Sc₂MgAu (P4/mmm)
functional: r²SCAN
Sc 3d partial density of states at the Fermi level per eV per Sc atom: 0.35
Au 5d partial density of states at the Fermi level per eV per Au atom: 0.065

Mg₅In₄Ga (P4/mmm)
functional: r²SCAN
In 5s partial density of states at the Fermi level per eV per In atom: 0.098
In 5p partial density of states at the Fermi level per eV per In atom: 0.42
Ga 4s partial density of states at the Fermi level per eV per Ga atom: 0.11
Ga 4p partial density of states at the Fermi level per eV per Ga atom: 0.49

Y₈AuGe₅ (I-4)
functional: r²SCAN
Y 4d partial density of states at the Fermi level per eV per Y atom: 0.66
Au 5d partial density of states at the Fermi level per eV per Au atom: 0.036
Ge 4s partial density of states at the Fermi level per eV per Ge atom: 0.011
Ge 4p partial density of states at the Fermi level per eV per Ge atom: 0.12

Ca2Ni3Zn (P63/mmc)
functional: r²SCAN
Ca 3d partial density of states at the Fermi level per eV per Ca atom: 0.40
Ni 3d partial density of states at the Fermi level per eV per Ni atom: 0.57
Zn 3d partial density of states at the Fermi level per eV per Zn atom: 0.010